Computed values

isotropic Eliashberg theory in PBEsol predicts that Nb2W (space group Cmme) has a superconducting temperature by isotropic Eliashberg theory of 6.7 K. isotropic Eliashberg theory in PBEsol gives La2NBr (space group P6_3/mmc, no. 194) a superconducting temperature by isotropic Eliashberg theory of 0.0 K.